Computed values

Compound, Space group, Theory, Result
YZr4Co5, P4/mmm, r2SCAN, site moments (Y) -0.19 μB
Cs3K2OsO6, C2/m, r2SCAN, site moments (Os) 0.43 μB
BaSr2CuF8, P-1, r²SCAN+U, site moments (Cu) 0.79 μB
LaRh2O5, Pnma, r2SCAN, site moments (Rh) 0.25 μB
Cs2CeTa2O7, C2/m, r²SCAN+U, site moments (Ce) 1.11 μB
TlCrPuO6, P-31c, r2SCAN, site moments (Cr) 2.14 μB; site moments (Pu) 2.40 μB; site moments (O) -0.08 μB
Rb2LiMnCl6, P-3m1, r²SCAN+U+rVV10, site moments (Mn) 3.95 μB; site moments (Cl) -0.04 μB
Ba2ScPuO6, Fm-3m, r2SCAN, site moments (Pu) 2.77 μB; site moments (O) -0.04 μB
CaY3Fe, Pm-3m, r2SCAN, site moments (Ca) 0.05 μB; site moments (Y) 0.16 μB; site moments (Fe) -1.55 μB
FeNi2Rh9, P4/mmm, r2SCAN, site moments (Fe) 3.37 μB; site moments (Ni) 1.02 μB
Sr2BiHfO6, P21/c, r2SCAN, site moments (Bi) 0.04 μB
Sc6NiP2, P-62m, r2SCAN, site moments (Ni) 0.25 μB